Simulation summary

| Compound | Symmetry | Method | Mean atoms-in-molecules (AIM) basin volume for Sc [Å^3] | Mean atoms-in-molecules (AIM) basin volume for As [Å^3] | Mean atoms-in-molecules (AIM) basin volume for S [Å^3] |
|---|---|---|---|---|---|
| Sc6As5S | C2/m | r2SCAN | 11.0 | 29.6 | 26.5 |